Simulation summary

With r2SCAN+rVV10 with HSE06 band edges, we obtain for tetragonal InGaSb₂(100) [zincblende (110)]/rhombohedral InSe(0001) a valence band offset ΔE_v (positive if lower in the substrate) of 1.20 eV and a conduction band offset ΔE_c (positive if lower in the substrate) of 0.19 eV. Calculations on I-42d MgGeP2(001) on I-42d CdSnP2(100) with HSE06 (remark: not checked against measurements) yield a valence band offset ΔE_v (positive if lower in the substrate) of -0.29 eV and a conduction band offset ΔE_c (positive if lower in the substrate) of 0.59 eV. Calculations on Pbca PdSe2(001) on F-43m BAs(110) with r2SCAN+rVV10 with HSE06 band edges yield a valence band offset ΔE_v (positive if lower in the substrate) of 0.246 eV. With r2SCAN+rVV10 with HSE06 band edges, we obtain for cubic CaO(100)/quartz-type AlAsO₄(01-12) a valence band offset ΔE_v (positive if lower in the substrate) of 1.75 eV and a conduction band offset ΔE_c (positive if lower in the substrate) of 0.826 eV. With r2SCAN+rVV10 with HSE06 band edges, we obtain for cubic Bi₄Si₃O₁₂(110)/SiC(110) (F-43m) a valence band offset ΔE_v (positive if lower in the substrate) of -2.12 eV. Calculations on tetragonal Ba₂SnO₄(001)/orthorhombic PbCl₂(100) with r2SCAN+rVV10 with HSE06 band edges yield a valence band offset ΔE_v (positive if lower in the substrate) of 3.29 eV. With r2SCAN+rVV10 with HSE06 band edges, we obtain for cubic ZnSe(111)B/orthorhombic Ag₂BaSnSe₄(010), coincidence cell 2 a valence band offset ΔE_v (positive if lower in the substrate) of -0.376 eV and a conduction band offset ΔE_c (positive if lower in the substrate) of 1.09 eV. Calculations on tetragonal InGaP₂(100) [zincblende (110)]/tetragonal AlInAs₂(100) [zincblende (110)] with r2SCAN+rVV10 with HSE06 band edges (remark: not checked against measurements) yield a valence band offset ΔE_v (positive if lower in the substrate) of -0.24 eV and a conduction band offset ΔE_c (positive if lower in the substrate) of 0.14 eV. With r2SCAN+rVV10 with HSE06 band edges, we obtain for orthorhombic MgB₇(011)/tetragonal YPO₄(100) a valence band offset ΔE_v (positive if lower in the substrate) of 3.63 eV and a conduction band offset ΔE_c (positive if lower in the substrate) of -2.09 eV. Calculations on wurtzite-derived Mg₂PN₃(100)/hexagonal BeO(0001)B, coincidence cell 2 with r2SCAN+rVV10 with HSE06 band edges yield a valence band offset ΔE_v (positive if lower in the substrate) of 3.42 eV and a conduction band offset ΔE_c (positive if lower in the substrate) of -1.02 eV. In experiments on the interface of Si with GaAs, the valence band offset is 0.05 eV (Si's edge is the higher, photoemission) and the conduction band offset is 0.19 eV (in size, (110) face, amorphous Si on GaAs(110), photoemission). Calculations on cubic GaAs(110)/cubic Si(110) with r2SCAN+rVV10 with HSE06 band edges yield a valence band offset ΔE_v (positive if lower in the substrate) of 0.17 eV and a conduction band offset ΔE_c (positive if lower in the substrate) of 0.36 eV. With r2SCAN+rVV10 with HSE06 band edges, we obtain for tetragonal ThOTe(001)/t-HfO₂(001) a valence band offset ΔE_v (positive if lower in the substrate) of 3.78 eV and a conduction band offset ΔE_c (positive if lower in the substrate) of -1.99 eV. With r2SCAN+rVV10 with HSE06 band edges, we obtain for rhombohedral RbErO₂(0001)/rhombohedral Sr₂NI(0001) (remark: 4f levels left out) a valence band offset ΔE_v (positive if lower in the substrate) of 1.48 eV and a conduction band offset ΔE_c (positive if lower in the substrate) of 3.77 eV. With r2SCAN+rVV10 with HSE06 band edges, we obtain for tetragonal Nd₂O₂Te(103)/cubic AlP(110) (remark: 4f levels left out) a valence band offset ΔE_v (positive if lower in the substrate) of 0.559 eV and a conduction band offset ΔE_c (positive if lower in the substrate) of 0.467 eV. With r2SCAN+rVV10 with HSE06 band edges, we obtain for trigonal MgI₂(01-11)/tetragonal MnF₂(100) a valence band offset ΔE_v (positive if lower in the substrate) of 0.627 eV and a conduction band offset ΔE_c (positive if lower in the substrate) of -0.0520 eV. Calculations on hexagonal WSe₂(0001)/cubic GaN(111)A with r2SCAN+rVV10 with HSE06 band edges yield a valence band offset ΔE_v (positive if lower in the substrate) of 0.63 eV and a conduction band offset ΔE_c (positive if lower in the substrate) of -0.95 eV. Calculations on rhombohedral CuInO₂(01-12)/4H SiC(10-10) with r2SCAN+rVV10 with HSE06 band edges yield a valence band offset ΔE_v (positive if lower in the substrate) of -0.48 eV and a conduction band offset ΔE_c (positive if lower in the substrate) of -1.93 eV. Calculations on cubic SnTe(110)/cubic InSb(110) with r2SCAN+rVV10 with HSE06 band edges yield a valence band offset ΔE_v (positive if lower in the substrate) of 0.156 eV and a conduction band offset ΔE_c (positive if lower in the substrate) of 0.322 eV. Calculations on half-Heusler YNiSb(110)/monoclinic LuNbO₄(110) with r2SCAN+rVV10 with HSE06 band edges yield a valence band offset ΔE_v (positive if lower in the substrate) of 3.99 eV and a conduction band offset ΔE_c (positive if lower in the substrate) of -0.81 eV. Calculations on defect chalcopyrite ZnAl₂Te₄(100)/cubic BaSnO₃(110), coincidence cell 3 with r2SCAN+rVV10 with HSE06 band edges yield a valence band offset ΔE_v (positive if lower in the substrate) of 1.52 eV and a conduction band offset ΔE_c (positive if lower in the substrate) of 1.13 eV. Calculations on Pnma CaSc2O4(001) on P42/mnm SnO2(100) with r2SCAN+rVV10 with HSE06 band edges yield a valence band offset ΔE_v (positive if lower in the substrate) of 1.34 eV and a conduction band offset ΔE_c (positive if lower in the substrate) of 3.68 eV. Calculations on rhombohedral NaTlO₂(10-14)/rhombohedral BaTiO₃(11-20), coincidence cell 2 with r2SCAN+rVV10 with HSE06 band edges yield a valence band offset ΔE_v (positive if lower in the substrate) of -0.452 eV and a conduction band offset ΔE_c (positive if lower in the substrate) of -2.29 eV. With r2SCAN+rVV10 with HSE06 band edges, we obtain for cubic SrO(100)/tetragonal SrO₂(001) a valence band offset ΔE_v (positive if lower in the substrate) of 0.460 eV and a conduction band offset ΔE_c (positive if lower in the substrate) of 0.530 eV. With r2SCAN+rVV10 with HSE06 band edges, we obtain for Fm-3m CsH(100) on Pm-3m Ca3SnO(100) a valence band offset ΔE_v (positive if lower in the substrate) of -3.66 eV and a conduction band offset ΔE_c (positive if lower in the substrate) of -0.68 eV.